DFT results

Crystal; Symmetry; Method; Result
BaGeMg₄Sb₂; R3m; HSEsol; "unit cell volume (hexagonal axes) 679.4 Å³; number of formula units Z 3; volume per atom 28.31 Å³"
F₆GaInMn; P312; r2SCAN+rVV10; unit cell volume (Z = 1) 144.9 Å³
BaCu2SnTe4; Ama2; r2SCAN+rVV10; "volume of the conventional unit cell (32 atoms) 1010 Å³; volume per atom 31.55 Å³"
Rh2Pt2AlGe3; Pm; r²SCAN; conventional cell volume (8 atoms) 124.8 Å³
H₄InTi₇; P4/mmm; GGA-PBEsol; conventional cell volume (Z = 1) 140.8 Å³
Gd3Ga5O12; Ia-3d; r²SCAN; "cell volume V 1896 Å³; number of atoms in the cell 160; volume per atom 11.85 Å³"
ISb₂Te; R3̄m; rev-vdW-DF2; "conventional cell volume (hexagonal axes, 24 atoms) 841.9 Å³; volume per atom 35.08 Å³"
BeS; Fm-3m; r²SCAN; unit-cell volume (8 atoms) 99.53 Å³
Sr2PtO4; Cmmm; MACE-MPA-0 (machine-learned potential); "cell volume (Z = 2) 238.3 Å³; volume per atom 17.02 Å³"
Ca₄GeSi₃Sr₄; I4mm; SevenNet-l3i5 (machine-learned potential); "unit cell volume 760.3 Å³; number of formula units Z 2; volume per atom 31.68 Å³"
Hg2ZnN2; I4/mmm; GGA-PBEsol; "cell volume 153.1 Å³; number of formula units Z 2"
Bi₄O₁₂STe; C222; r2SCAN+D3(BJ)-ATM; "cell volume V 501.0 Å³; number of formula units Z 2; volume per atom 13.92 Å³"